When PtSi (P212121, No. 19) is calculated with DFT (LDA), the cell volume V is 117.4 Å³ and the number of formula units Z is 4.

When NiCaBN (P4/nmm, No. 129) is calculated with DFT-r2SCAN, the cell volume V is 93.20 Å³ and the number of formula units Z is 2.

We ran DFT-PBE on YSi2TaO8 (I-4m2, No. 119) and found that its cell volume V (Z = 2) is 271.0 Å³.

We ran MACE-MPA-0 (machine-learned potential) on CoRuNi2Cu8 (I4/mmm) and found that its cell volume V (24 atoms) is 285.8 Å³.

When YSc3Ru2 (P4/mmm) is calculated with DFT-r2SCAN, the cell volume V is 122.9 Å³, the number of formula units Z is 1 and the volume per atom is 20.49 Å³.

We ran r²SCAN+SOC on ZnPt2ScSr (I-4m2, No. 119) and found that its cell volume V is 211.0 Å³ and its number of atoms in the cell is 10.

When ZnHg3Mg2S6 (P3m1, No. 156) is calculated with DFT-r2SCAN, the cell volume V is 285.8 Å³ and the number of formula units Z is 1.

We ran MACE-MPA-0 (machine-learned potential) on TiSiN2O (Cc, No. 9) and found that its cell volume V is 287.4 Å³, its number of formula units Z is 4 and its volume per atom is 14.37 Å³.

We ran CHGNet 0.3.0+D3(BJ) (machine-learned potential) on Al2In2YN5 (Cm, No. 8) and found that its cell volume V is 276.0 Å³ and its number of atoms in the cell is 20.

We ran DFT-PBEsol on Co2MnTi (P4/mmm, No. 123) and found that its cell volume V (4 atoms) is 47.45 Å³.

When SnHfSr2O6 (C2/m, No. 12) is calculated with optB88-vdW, the cell volume V is 276.8 Å³, the number of atoms in the cell is 20 and the volume per atom is 13.84 Å³.

When ZrHf3O8 (Cc, No. 9) is calculated with DFT-HSE06, the cell volume V is 470.1 Å³ and the number of formula units Z is 4.

We ran rSCAN on CaC2-I and found that its cell volume V (6 atoms) is 95.29 Å³.

When SrHBr (P4/nmm) is calculated with PBE+D3(BJ), the cell volume V is 127.2 Å³ and the number of formula units Z is 2.

When Ni2CeSb2 (I4/mmm, No. 139) is calculated with DFT-r2SCAN, the cell volume V is 202.1 Å³ and the number of atoms in the cell is 10.

We ran RPBE on B2 ZnY and found that its cell volume V (Z = 1) is 47.52 Å³.